First-principles data

When B20 PtAl (P213) is calculated with r2SCAN-L, the unit cell volume (Z = 4) is 117.4 Å³.
We ran PBE on CsGeI3 (R3m) and found that its unit cell volume (hexagonal axes) is 678.1 Å³ and its number of atoms in the cell is 15.
We ran r2SCAN on BaGaO3 (Pm-3m) and found that its unit cell volume (Z = 1) is 64.26 Å³.
We ran SevenNet-l3i5 (machine-learned potential) on GaGe3In4Zn4 (P1) (remark: doubtful: it relaxed to a cell whose proportions differ from the given one's by over 8%) and found that its unit cell volume is 252.0 Å³ and its number of formula units Z is 1.
When CoMoAs2 (P63/mmc) is calculated with r2SCAN, the unit cell volume (8 atoms) is 118.5 Å³.
When NbRbS2 (P63/mmc) is calculated with r2SCAN+rVV10, the unit cell volume (Z = 2) is 167.6 Å³.
We ran r2SCAN on Br2CaSr (R-3m) and found that its unit cell volume (hexagonal axes) is 487.5 Å³ and its number of formula units Z is 3.
We ran r2SCAN on Y2CoGa10 (I4/mmm) and found that its unit cell volume (26 atoms) is 472.2 Å³.
When C20H17N3O3 (P1) is calculated with MACE-MPA-0+D3(BJ) (machine-learned potential) (remark: doubtful: it relaxed to a cell whose proportions differ from the given one's by over 8%), the unit cell volume is 438.4 Å³ and the number of formula units Z is 1.
When Au2LaPt (I4/mmm) is calculated with PBEsol, the unit cell volume (Z = 2) is 159.6 Å³.
When CuGaSe3Zn (Cm) is calculated with PBEsol, the unit cell volume is 261.5 Å³ and the number of formula units Z is 2.
When AlAsB2P2 (I-4m2) is calculated with SevenNet-0 (machine-learned potential), the unit cell volume is 180.9 Å³ and the number of atoms in the cell is 12.
When Ag8Cu (P-31m) is calculated with r2SCAN, the unit cell volume (Z = 1) is 150.1 Å³.
We ran PBEsol on HfZr2TiN4 (Cmmm) and found that its unit cell volume is 178.4 Å³ and its number of formula units Z is 2.
We ran LDA on Cu and found that its unit cell volume is 44.46 Å³ and its number of atoms in the cell is 4.
When AsBa2H (P-3m1) is calculated with r2SCAN, the unit cell volume (4 atoms) is 132.9 Å³ and the volume per atom is 33.23 Å³.
When Cs3BiCl6 (P21/c) is calculated with r2SCAN+rVV10, the unit cell volume is 757.2 Å³ and the number of atoms in the cell is 20.
When CoNNa2 (P-3m1) is calculated with r2SCAN, the unit cell volume (Z = 1) is 62.76 Å³ and the volume per atom is 15.69 Å³.
When O3SrTi (P4mm) is calculated with PBE, the unit cell volume (5 atoms) is 61.62 Å³.
We ran r2SCAN on ordered Sb2.5PAs2.5Al (R3m) and found that its unit cell volume (hexagonal axes) is 1322 Å³, its number of atoms in the cell is 42 and its volume per atom is 31.47 Å³.
We ran r2SCAN on Na2O3Pu (C2/c) and found that its unit cell volume (Z = 8) is 671.0 Å³.
We ran LDA on BiLaO2Te (I4mm) and found that its unit cell volume (10 atoms) is 200.4 Å³.
We ran MACE-MPA-0 (machine-learned potential) on AlGe2O6Ta (P4/mmm) and found that its unit cell volume (10 atoms) is 119.5 Å³.
We ran r2SCAN+D3(BJ) on Ca2Mg3Y (P4/mmm) and found that its unit cell volume (6 atoms) is 176.1 Å³.
We ran PET-OMat-S (machine-learned potential) on B3CRu2 (Pmn21) and found that its unit cell volume is 105.7 Å³ and its number of formula units Z is 2.
When O8ScV2Y (I-4m2) is calculated with SG4, the unit cell volume is 298.2 Å³, the number of formula units Z is 2 and the volume per atom is 12.43 Å³.
When albite (AlNaO8Si3) is calculated with HSE06, the unit cell volume is 337.0 Å³ and the number of atoms in the cell is 26.
We ran r2SCAN+D3(BJ)-ATM on CsNO3Os (Pnma) and found that its unit cell volume (24 atoms) is 485.1 Å³.
We ran PBEsol on CuF2SSb (Cmcm) and found that its unit cell volume is 334.4 Å³ and its number of formula units Z is 4.
We ran r2SCAN on Ag2MgY (Fm-3m) and found that its unit cell volume (16 atoms) is 337.8 Å³.
We ran PET-MAD-S 1.6 (machine-learned potential) on antifluorite Rb2Se (Fm-3m) and found that its unit cell volume (Z = 4) is 518.9 Å³ and its volume per atom is 43.24 Å³.
We ran r2SCAN+rVV10 on BaO6PPd (P312) and found that its unit cell volume (Z = 1) is 120.3 Å³ and its volume per atom is 13.37 Å³.